DFT results

3C-aluminum nitride
functional: DFT-r2SCAN
net magnetization: 0.00 μB per atom

Si (001)/WIr interface
functional: DFT-r2SCAN
interfacial energy γ: -0.02 J m⁻²

MgTi5Mn4 in P4/mmm
functional: DFT-r2SCAN
magnetic transition temperature (MFA): 1050 K
θCW: 1030 K

phosphoryl bromide in Pnma
functional: DFT-r2SCAN
r2SCAN high-frequency relative permittivity: 3.03

beta-ditantalum nitride
functional: the bands' velocities (r2SCAN, with PBEsol's spin-orbit correction)
plasma energy ħω_p (r2SCAN): 3.88 eV

LaRu2Ge2 in I4/mmm
functional: DFT-r2SCAN
rms displacement of La along c at 298 K: 0.088 Å
rms thermal displacement of La atoms normal to the c axis at 298 K: 0.080 Å
rms displacement of Ru along c at 298 K: 0.077 Å
rms thermal displacement of Ru atoms normal to the c axis at 298 K: 0.062 Å
rms displacement of Ge along c at 298 K: 0.079 Å
rms thermal displacement of Ge atoms normal to the c axis at 298 K: 0.067 Å

MgTi23O40 in Cm
functional: r2SCAN+U
E_above_hull: 0.0 meV atom⁻¹
theoretical density: 3.87 g/cm^3

CaHfSi2O7 in C2
functional: DFT-HSE06
net magnetization: 0.00 μB per atom

BaNiO2 in Cmcm
functional: DFT-r2SCAN
conduction band edge slope dE_c/dT at 300 K with fixed lattice parameters: -0.77 meV/K
fixed-lattice zero-point renormalisation of the conduction band edge: -240 meV
CBM renormalization at 300 K without thermal expansion: -381 meV

Ga2AlAs3 in Cmc21, Cmc21 order with 56% unlike pairs
functional: DFT-PBEsol
atomic volume: 22.8 A^3/atom

Sc4InGaS2 in P-6m2, 1 + 1 superlattice
functional: DFT-HSE06
remark: doubtful: it includes the strain energy of another functional's geometry
formation enthalpy: -1.29 eV per atom

Sr4CaAg in P4/mmm
functional: DFT-r2SCAN
mean Sr Bader volume: 38.0 Å3
mean Ca Bader volume: 66.0 Å3
mean Ag Bader volume: 49.3 Å3

LaYV2O8 in I-4
functional: DFT-r2SCAN
a-axis length: 5.115 Å
unit-cell edge length c: 11.58 Å
theoretical density: 5.018 g/cm^3
average nearest-neighbour interatomic distance: 1.839 Å
minimum distance from O to its nearest neighbors: 1.720 Å
longest O–X distance (X = first-shell neighbor): 1.720 Å

Ni5CuAl6 in Cmmm
functional: DFT-r2SCAN
electric field gradient Vzz at Cu: -0.10 ×10²¹ V/m²
electric field gradient asymmetry η at the copper nucleus: 0.66
Cu quadrupolar coupling magnitude: 0.513 MHz
highest zero-field quadrupole resonance frequency of the Cu nuclei: 0.274 MHz

AlCrSe3 in Cmc2_1
functional: r2SCAN+rVV10
hole effective mass parallel to the layers: 2.0 m0
valence band DOS mass: 1.3 m0
effective density of states in the valence band at 300 K: 3.9e+19 cm^-3
energy separation to the next valence band of the same spin: 0.00 eV
depth of the opposite-spin valence-band top below the VBM: 0.09 eV

Mn2Bi3 in R-3c
functional: DFT-r2SCAN
compression modulus: 49 GPa

Sc2PBi in P6_3/mmc, Sb_{Bi} center, 1 in 8
functional: DFT-r2SCAN
substitutional energy: -0.56 eV

Si29.3Ba13.2O28.7N28.7 glass
functional: r2SCAN+rVV10
remark: a learned potential made the glass
high-frequency relative permittivity (ε∞): 3.35
static dielectric constant (electronic + ionic): 10.5

CaMn2(P2O7)2 in P1
functional: r2SCAN+U
C24: 0.3 GPa
C25: -0.5 GPa
C26: 21.8 GPa
C34: -2.0 GPa
C35: 17.3 GPa
C36: 6.3 GPa

C35H24Cu2N2O14 in P-1
functional: r2SCAN+rVV10 shifted to the HSE06 gap
refractive index n (λ → ∞): 1.63
optical dielectric constant: 2.67
n(589 nm): 1.66
long-wavelength birefringence: 0.121
589 nm birefringence: 0.125
Abbe no.: 41

PbTi3O7 (100)/MgF2 (100)
functional: r2SCAN+rVV10
work of separation: 0.21 J m⁻²
shortest interatomic distance across the interface: 2.16 Å
interface dipole Δ: -1.06 eV

SrCa2O3 in P-3m1
functional: DFT-r2SCAN
compression modulus: 108 GPa

CuZrTiS4 in Imma
functional: DFT-r2SCAN
compression modulus: 91 GPa

LaInF6 in Fm-3m
functional: HSE06+BSE
remark: doubtful
exciton binding energy (lowest direct state): 2.393 eV
energy of the lowest optically active exciton: 6.142 eV
RI at 589 nm (incl. excitons): 1.482